First-principles data

orthorhombic MgCdTe$_{2}$ (100) surface (Pmc2$_{1}$), top layer CdTe, then MgTe, from the bulk band edges by DFT-HSE06 → surface IP 6.1 eV
Bi$_{0.875}$La$_{0.125}$VO$_{4}$ (I4$_{1}$/amd), random alloy by DFT-HSE06 → calculated bandgap energy 3.9 eV
rhombohedral SrPtGe$_{2}$ (R$\bar{3}$m) by MACE-MPA-0 (machine-learned potential) → lowest optical-branch frequency at the BZ center (negative for an imaginary mode) 77.18 1/cm
Ti$_{3}$Al(10$\bar{1}$0) (P6$_{3}$/mmc)/GaN(100) (F$\bar{4}$3m) by r²SCAN+rVV10 → shortest nearest-neighbor distance across the interface 1.96 angstrom, interface dipole potential -3.16 eV
TiSi$_{2}$(001) (Cmcm)/MoSe$_{2}$(0001) (P6$_{3}$/mmc) by r²SCAN+rVV10 → shortest nearest-neighbor distance across the interface 2.70 angstrom, interface dipole potential 0.15 eV
cubic YIrP (P2$_{1}$3) by DFT-r2SCAN → Y 4d PDOS at E$_{F}$ (states/eV/Y atom) 0.22, Ir 5d PDOS at E$_{F}$ (states/eV/Ir atom) 0.16, P 3p PDOS at E$_{F}$ (states/eV/P atom) 0.081
triclinic C$_{12}$H$_{16}$Br$_{2}$CuN$_{4}$O$_{2}$ (P$\bar{1}$) by r²SCAN+rVV10 → effective hole mass along a direction 6° from the a axis 1.3 m0, hole effective mass m$_{h}$* at 7° from the b* axis 8.4 m0
RbKTeSe4 (Cm) by r²SCAN+rVV10 shifted to the HSE06 gap → calculated excess of the optical onset over the energy gap 0.15 eV, direct-transition absorption onset at α = 10 × 10⁴ cm⁻¹ 2.03 eV, α at 589 nm (direct transitions only) 12 per μm, ideal solar cell efficiency η (thickness L = 0.5 μm, direct absorption) 25.2 %
pyrite-type PtO$_{2}$ by DFT-PBEsol → V/N 10 Å3/atom
hexagonal TiCoGe (P6$_{3}$/mmc) by DFT-PBEsol → formation energy per atom -0.6 eV/atom
orthorhombic Hf$_{5}$TaFe$_{6}$ (Cmmm) by DFT-r2SCAN → N(E$_{F}$) including spin-orbit coupling 0.34 per eV per atom, E$_{coh}$ with spin-orbit coupling 5.57 eV/atom
rhombohedral TiRhCoPb (R3m), on the lattice of TiRhCoSn by PBEsol+DMFT → largest long-lived d-shell local moment in the paramagnetic state 0.921 Bohr magnetons, maximum instantaneous local moment of a d shell 1.567 Bohr magnetons, quasiparticle mass renormalization 2.435
tetragonal ThSiTe (I4/mmm) by r²SCAN+rVV10 → unscreened free-electron (Drude) plasma energy 3.18 eV, smallest principal Drude plasma energy ħω_p 1.66 eV, lowest plasmon energy 1.18 eV, width of the transparent window on the high-energy side of the plasmon 0.00 eV, solar-weighted absorptance of an optically thick sample 55 %, visible light transmittance of a 10 nm film 34 %
tetragonal MoGe$_{2}$, -3.6% uniaxial strain along [100] by DFT-r2SCAN (remark: without LO-TO splitting) → highest phonon wavenumber at q = 0 (without LO–TO splitting) 264 1/cm
tetragonal DyMg$_{7}$ (I4/mmm) by DFT-r2SCAN → formation energy per atom 0.0 eV/atom
Ho(0001) (P6$_{3}$/mmc)/SrHg(111) (Pm$\bar{3}$m) by r²SCAN+rVV10 → work of separation 1.76 J/m², shortest nearest-neighbor distance across the interface 2.87 angstrom, contact potential V$_{c}$ 0.331 eV